r2SCAN+rVV10 run on AgPb5Cl12 [#12] finished: Ag-projected spin moment magnitude from a calculation with spin-orbit coupling = 0.38 μB
r²SCAN run on Be2AlCN [R3m] finished: shear modulus μ = 168 GPa, tensile modulus = 393 GPa
r2SCAN+D3(BJ) run on BiAs7S12 [#6] finished: shortest bond length from As to its first coordination sphere = 2.250 Å, maximum distance from As to its first-shell neighbors = 2.675 Å
r²SCAN run on Ti3MoFe8 [#160] finished: maximum local moment m_max = 2.55 μB, saturation magnetic polarisation Js = 1.19 T, abs(P(EF)) = 1 %